Simulation summary

compound & symmetry & theory & remark & result \\
\hline
Fe3Pd8 & I4/mmm & r2SCAN meta-GGA & - & unit cell volume 314.6 Å³; number of formula units Z 2 \\
MnCo3 intermetallic & No. 187 & rVV10 & doubtful & unit cell volume (4 atoms) 43.30 Å³ \\
α-GeTe & - & MACE-MPA-0 (machine-learned potential) & - & unit cell volume (hexagonal axes, 6 atoms) 171.5 Å³ \\
Ga2Al2N2AsP & No. 3 & r2SCAN meta-GGA & - & unit cell volume (Z = 1) 124.7 Å³ \\
CrB-type TiB & - & r2SCAN meta-GGA & - & unit cell volume (8 atoms) 84.65 Å³; volume per atom 10.58 Å³ \\
rubidium scandium fluoride Rb3ScF6 & No. 225 & DFT (PBEsol) & - & unit cell volume (Z = 4) 785.9 Å³ \\
potassium titanium niobium oxide KTi3NbO9 & No. 31 & r2SCAN meta-GGA & - & unit cell volume (Z = 2) 360.9 Å³; volume per atom 12.89 Å³ \\
La2MgSnO6 & R-3 & r2SCAN meta-GGA & - & unit cell volume (hexagonal axes) 386.7 Å³; number of atoms in the cell 30 \\
Sc2OS & No. 166 & DFT (PBEsol) & - & unit cell volume (hexagonal axes, Z = 3) 165.5 Å³ \\
CuTe2I & No. 1 & HSE06+D3 & - & unit cell volume 349.7 Å³; number of atoms in the cell 12 \\
Pd3In intermetallic & No. 166 & DFT (PBEsol) & - & unit cell volume (hexagonal axes) 187.7 Å³; number of formula units Z 3 \\
MgInAsTe & No. 156 & r2SCAN+rVV10 & - & unit cell volume 366.5 Å³; number of formula units Z 3; volume per atom 30.54 Å³ \\